Computed values

In6S7 [P21/m] by r²SCAN + spin-orbit coupling (remark: The undoped crystal's own electrons and holes change the coefficient by 10 μV/K or more up to 10¹⁸ per cm³ at 600 K and up to 10¹⁹ at 900 K, and the second set's often at heavier doping and lower temperature too. Those values, of which some even have their sign reversed, hang on the gap, and on giving electrons and holes the same relaxation time. r2SCAN usually makes a gap too narrow. HSE06 gives these bands a gap of 0.81 eV) => intrinsic Seebeck coefficient at room temperature with DOS scattering -110 μV K⁻¹, intrinsic Seebeck coefficient at 900 K with DOS scattering 18 μV K⁻¹
MgPd7As2Te2 [I4/mmm], P substituting for As, 1 in 4 by r²SCAN+SOC (remark: doubtful: it includes the strain energy of another functional's geometry) => ΔE<sub>sub</sub> -0.29 eV
NbV2Al [Fm-3m] by r2SCAN => volume per atom 15.5 Å^3/atom
orthorhombic Zn<sub>2</sub>AgMg [Pmmn, No. 59] by r2SCAN => unscreened plasma frequency 7.36 eV, rms electron group velocity at E<sub>F</sub> 11.7 ×10⁵ m/s, figure of merit ρ<sub>0λ</sub> 11.1 ×10⁻¹⁶ Ω m², ħω_p,min 6.60 eV, largest principal plasma frequency 7.77 eV, resistivity–mean free path product along the best axis 10.5 ×10⁻¹⁶ Ω m²